hexagonal NbPt3 (P6_3/mmc), lattice parameters set to NbIr3 values / r2SCAN meta-GGA / phonon-induced electrical resistivity parallel to the basal plane at room temperature: 39.53 uOhm cm / c-axis resistivity due to electron-phonon scattering at room temperature: 42.29 uOhm cm / electron-phonon coupling parameter: 0.396 / electronic mean free path at room temperature: 6.881 nm
KBr(001) (rock salt type) with a Ru(0001) overlayer / r2SCAN+rVV10 (remark: this method failed a lab check: a work of adhesion's change between two substrates) / interface separation energy: 0.54 J/m2 / Wad (capped at 2γ_metal): 0.54 J/m2 / Young contact angle θY: 147 degrees
tetragonal La4RuZn3 (I4/mmm) / r2SCAN meta-GGA / closest La–Ru contact distance: 3.15 Å / closest La–Zn contact distance: 3.15 Å
hexagonal YPt2Sn (P6_3/mmc) / PBEsol+SOC / electron-phonon coupling parameter λep: 0.32 / partial λ of the lowest three phonon branches relative to λ_tot: 16 % / Tc: 0.00 K / superconducting Tc from anisotropic theory: 0.00 K / electronic heat capacity coefficient renormalised by electron-phonon coupling: 5.9 mJ/(K² mol of formula units) / DOS at EF summed over both spin channels: 0.48 per eV per atom
tetragonal Sr2IrPd3As4 (P-4m2) / r2SCAN meta-GGA / net μ_spin (SOC): 0.00 μB per formula unit
orthorhombic Ba2InAlSe5 (Cmc2_1) / HSE06 hybrid DFT / calculated band gap: 2.0 eV
YPd5In2 (I4/mmm) / r2SCAN meta-GGA / G-modulus: 50.6 GPa / Young modulus: 135 GPa / Poisson's ratio ν: 0.33 / crystallographic density Dx: 10.2 g/cm3 / K: 134 GPa / universal anisotropy: 0.70
BaLaMn2S5 (P4/mmm) / r2SCAN meta-GGA / magnetic moment: 0.0 μB per atom
Nb8W7Si3B6 (I4/mcm) / r2SCAN meta-GGA / magnetic moment: 0.0 μB per atom
RbCmO2 (R-3m) / r2SCAN meta-GGA / mean Bader basin volume V_Bader of Rb: 24.0 Å³ / mean Bader volume per curium atom: 18.0 Å³ / mean Bader basin volume V_Bader of O: 15.8 Å³
tetragonal Ba3GeO5 (I4/mcm), valence-band holes / HSE06+SOC / highest power factor normalised by the relaxation time at room temperature: 44 ×10¹⁰ W/(m K² s) / highest power factor normalised by the relaxation time at 600 K: 76 ×10¹⁰ W/(m K² s) / highest power factor normalised by the relaxation time at 900 K: 90 ×10¹⁰ W/(m K² s)
YSc2Ag3 (P4/mmm) / r2SCAN meta-GGA / stiffness coefficient c11: 110 GPa / stiffness coefficient c12: 69.2 GPa / stiffness coefficient c13: 68.1 GPa / stiffness coefficient c33: 115 GPa / stiffness coefficient c44: 38.6 GPa / stiffness coefficient c66: 42.7 GPa
orthorhombic Bi(SeO3)Cl (Pnma) / r2SCAN meta-GGA / E_above_hull: 0.0 meV per atom / cohesive energy of the solid: 3.54 eV per atom / crystallographic density Dx: 5.54 g/cm3 / DFT+SOC formation energy: -1.010 eV per atom
monoclinic CsRbPdSe2 (C2/m), ordered C2/m structure with 36% unlike-atom pairs / HSE06 hybrid DFT / formation energy: -1.0 eV per atom
tetragonal Zr2FeCo (P4/mmm) / SCAN (remark: doubtful: it includes the strain energy of another functional's geometry) / formation energy: -0.3 eV per atom
ZnBiI (Cmcm) / PET-OMat-S+D3(BJ) (machine-learned potential) / formation energy: -0.3 eV per atom
rhombohedral ScHf3Fe4 (R-3m) / r2SCAN meta-GGA / abs. cross section per particle volume (small sphere in water, 400–700 nm): 9.5 μm²/μm³ / abs. cross section per particle volume (small sphere in water, 700–1350 nm): 3.3 μm²/μm³
tetragonal LaV2Ir2 (I4/mmm) / r2SCAN meta-GGA / DOS(EF): 0.60 per eV per atom
orthorhombic Ni2Rh (Cmcm) / r2SCAN meta-GGA / interband contribution to ε2 at 0.5 eV: 80 / interband contribution to ε2 at 0.75 eV: 72 / interband contribution to ε2 at 1 eV: 57 / interband contribution to ε2 at 1.25 eV: 50 / interband contribution to ε2 at 1.5 eV: 41 / interband contribution to ε2 at 2 eV: 29
tetragonal CuZn2AlTe4 (I-42m) / r2SCAN+rVV10 and r2SCAN (remark: signs depend on the cell's orientation) / e14 coefficient: -0.03 C/m² / e36 coefficient: -0.04 C/m²
Eu3Al2P4 (C2/c) / r2SCAN meta-GGA / electric field gradient Vzz at Al: 0.43 ×10²¹ V/m² / Al quadrupolar asymmetry parameter ηQ: 0.40 / modulus of the aluminum nuclear quadrupole coupling e²Qq/h: 1.51 MHz / highest Al NQR frequency: 0.440 MHz
monoclinic Cu2GeO3 (Cc) / r2SCAN meta-GGA / stiffness coefficient c11: 80.3 GPa / stiffness coefficient c12: 61.2 GPa / stiffness coefficient c13: 73.0 GPa / stiffness coefficient c22: 95.6 GPa / stiffness coefficient c23: 91.5 GPa / stiffness coefficient c33: 174 GPa
tetragonal MgRu2Ga2 (P4/mbm) / r2SCAN meta-GGA / formation energy: -0.3 eV per atom
zircon-type TbVO4 / r2SCAN meta-GGA / formation energy: -3.3 eV per atom
Ba3Ni4In4 (I-43m) / r2SCAN meta-GGA / G-modulus: 25.5 GPa / Young modulus: 66.4 GPa / Poisson's ratio ν: 0.30 / crystallographic density Dx: 6.89 g/cm3 / K: 55.9 GPa / universal anisotropy: 0.39
triclinic Ni5(PO4)4 (P-1) / r2SCAN+U / electron effective mass m*: 24.00 m_e
orthorhombic BaSrB2F10 (Imm2) / HSE06 hybrid DFT / electron effective mass m*: 0.55 m_e
C15 TiCr2, point defect As_Cr, site fraction 1/16 / r2SCAN meta-GGA / substitutional energy: -1.5 eV
CF on WTe2 / HSE06 with r2SCAN's spin-orbit shift / calculated Eg(bottom layer): 1.14 eV / calculated Eg(top layer): 4.91 eV
triclinic AgCuCl6 (P-1) / HSE06 hybrid DFT / largest unsigned sphere-projected magnetic moment among copper sites: 0.64 μ_B / largest unsigned sphere-projected magnetic moment among silver sites: 0.39 μ_B / largest unsigned sphere-projected magnetic moment among chlorine sites: 0.19 μ_B
La4SbP2Se (P2/m) / r2SCAN+rVV10 / interband contribution to ε2 at 3 eV: 7.9 / interband contribution to ε2 at 5 eV: 7.6
orthorhombic Hf3NiIr2ZnGa2 (Amm2) / r2SCAN meta-GGA / 5d orbital population per Hf atom (occupied states): 3.1 / occupied Hf 5d band center relative to the Fermi level: -2.85 eV / 3d orbital population per Ni atom (occupied states): 8.9 / occupied Ni 3d band center relative to the Fermi level: -1.96 eV / 5d orbital population per Ir atom (occupied states): 8.0 / occupied Ir 5d band center relative to the Fermi level: -3.31 eV